Q: What does r²SCAN+rVV10 give for Ba12Ga3O4 (space group Im-3, cubic)?
A: The energy of formation is -1.34 eV per atom.

Q: What does r2SCAN meta-GGA give for MnRh5S8 (space group F-43m, cubic)?
A: The energy of formation is -0.64 eV per atom.

Q: What does r2SCAN meta-GGA give for Ga3PdPt4Sr2 (space group P-4m2, tetragonal)?
A: The energy of formation is -0.85 eV per atom.

Task: estimate the r2SCAN meta-GGA result for post-perovskite calcium iridate.
Answer: energy of formation -1.90 eV per atom

Q: What does AM05 give for BIn3P3Sb (space group Amm2, orthorhombic) (remark: doubtful: it includes the strain energy of another functional's geometry)?
A: The energy of formation is 0.00 eV per atom.

Q: What does SevenNet-0 (machine-learned potential) give for BiSbY2Zr2 (space group Cmcm, orthorhombic)?
A: The energy of formation is -0.69 eV per atom.

Q: What does r²SCAN+rVV10 give for Pd2Ge (space group Pnma)?
A: The energy of formation is -0.53 eV per atom.

Q: What does BLYP give for Mo3Sb7 (space group Im-3m)?
A: The energy of formation is 0.19 eV per atom.

Task: estimate the revTPSS result for CrB-type scandium monosilicide.
Answer: energy of formation -0.94 eV per atom

Q: What does HSE06 hybrid DFT give for ClLaO4Sb2 (space group P4/mmm, tetragonal)?
A: The energy of formation is -2.02 eV per atom.

Q: What does r2SCAN meta-GGA give for La6AuAl2 (space group P-62m)?
A: The energy of formation is -0.37 eV per atom.

Q: What does r²SCAN+U give for Ba2CuF14Sn2 (space group C2/c, monoclinic)?
A: The energy of formation is -3.08 eV per atom.

Task: estimate the r2SCAN meta-GGA result for Pb5S5SeSn (space group Pm, monoclinic).
Answer: energy of formation -0.63 eV per atom

Task: estimate the vdW-DF3-opt2 result for BiCa2I (space group R-3m, rhombohedral) (remark: doubtful: it includes the strain energy of another functional's geometry).
Answer: energy of formation -1.33 eV per atom

Task: estimate the r²SCAN+rVV10 result for VSn4S8Se2 (space group P3m1).
Answer: energy of formation -0.61 eV per atom

Task: estimate the r²SCAN+SOC result for CInMoTi (space group P63mc, hexagonal).
Answer: energy of formation -0.51 eV per atom

Q: What does LAK give for BiCaLi (space group P4/nmm, tetragonal) (remark: doubtful: it includes the strain energy of another functional's geometry)?
A: The energy of formation is -0.73 eV per atom.

Task: estimate the PET-OMat-S (machine-learned potential) result for B4Ir3Pu2Rh3 (space group P6/mmm, hexagonal) ((1,1) superlattice).
Answer: energy of formation -0.58 eV per atom

Q: What does r2SCAN meta-GGA give for Li2La2Rh4B (space group I4/mmm)?
A: The energy of formation is -0.61 eV per atom.

Task: estimate the r2SCAN meta-GGA result for BaGeIrO6 (space group P312).
Answer: energy of formation -1.70 eV per atom

Q: What does r2SCAN meta-GGA give for AgAu4Mg2Sr (space group R-3m, rhombohedral)?
A: The energy of formation is -0.50 eV per atom.

Task: estimate the r2SCAN meta-GGA result for SrZrP2 (space group R-3m).
Answer: energy of formation -1.43 eV per atom

Task: estimate the HSE06 hybrid DFT result for VTaO4 (space group F222) (remark: not the ground state).
Answer: energy of formation -2.86 eV per atom

Task: estimate the DFT-LDA result for cobalt trichloride (space group R-3, rhombohedral) (remark: doubtful: it includes the strain energy of another functional's geometry).
Answer: energy of formation -0.88 eV per atom

Q: What does PET-OMat-S (machine-learned potential) give for Au3SbSe4 (space group I-42m, tetragonal)?
A: The energy of formation is 0.00 eV per atom.

Q: What does r2SCAN meta-GGA give for Ni12Ga3Ge (space group P4/mmm)?
A: The energy of formation is -0.27 eV per atom.

Q: What does r²SCAN+rVV10 give for C13H16N6O (space group P-1, triclinic)?
A: The energy of formation is -0.09 eV per atom.

Task: estimate the TM result for MgSrRh4 (space group F-43m).
Answer: energy of formation -0.11 eV per atom

Q: What does r²SCAN+rVV10 give for Fe2MgPSi (space group I4mm, tetragonal)?
A: The energy of formation is -0.28 eV per atom.

Q: What does DFT-LDA give for ordered SrHf0.5Zr0.5O3 (space group Pm, monoclinic) (remark: doubtful: it includes the strain energy of another functional's geometry)?
A: The energy of formation is -3.57 eV per atom.

Task: estimate the r2SCAN meta-GGA result for MnPd4Pt2 (space group P1).
Answer: energy of formation -0.22 eV per atom

Q: What does DFT (PBEsol) give for CdPbSe3Sn2Te (space group Pmmm, orthorhombic)?
A: The energy of formation is -0.42 eV per atom.